Computed values

[PBEsol] Ba4AlInSn2Bi2 in Pm, monoclinic: avg. 1NN shell distance (Bi site) = 2.875 Å